Calculated properties

ZnBe3O3Te [Pm]
functional: DFT-PBEsol
conventional cell volume: 111.4 Å³
number of atoms in the cell: 8

AlCd2AgO4 [P2/m]
functional: DFT-PBEsol
conventional cell volume: 95.08 Å³
number of formula units Z: 1

SnBi2Te [I-42d]
functional: DFT (LDA)
conventional cell volume (Z = 4): 634.9 Å³
volume per atom: 39.68 Å³

Ti2P2O9 [P21/c]
functional: DFT-PBEsol
conventional cell volume (52 atoms): 802.7 Å³

In3PAs2 [P3m1]
functional: WC
conventional cell volume (Z = 1): 162.8 Å³

Bi3Au2NiNa3 [P-62m]
functional: DFT-r2SCAN
conventional cell volume (Z = 1): 208.1 Å³

Sn7InNi4 [Amm2]
functional: DFT-PBEsol
conventional cell volume: 439.8 Å³
number of atoms in the cell: 24

HZO (HfZrO4) [P21/m]
functional: DFT (LDA)
conventional cell volume: 128.1 Å³
number of atoms in the cell: 12

wurtzite AlSb [P63mc]
functional: DFT-r2SCAN
conventional cell volume (4 atoms): 117.8 Å³

NbYTlO2 [P1]
functional: DFT-r2SCAN
conventional cell volume (80 atoms): 1443 Å³

Th3Si2 [P4/mbm]
functional: DFT-r2SCAN
conventional cell volume: 257.2 Å³
number of formula units Z: 2
volume per atom: 25.72 Å³

GaSc5Y2N8 [P4/mmm]
functional: DFT-PBEsol
conventional cell volume (16 atoms): 189.4 Å³

Cd8S6TeSe [Pm]
functional: DFT-r2SCAN
conventional cell volume (16 atoms): 431.4 Å³

molybdenum (Mo) [P63/mmc]
functional: PET-OMAD-S (machine-learned potential)
conventional cell volume: 31.21 Å³
number of atoms in the cell: 2

BCAO (BaCo2(AsO4)2) [R-3]
functional: r2SCAN+U
conventional cell volume (hexagonal axes, Z = 3): 512.1 Å³

Cu3Au-type Pt3Ti
functional: DFT (LDA)
conventional cell volume: 58.10 Å³
number of atoms in the cell: 4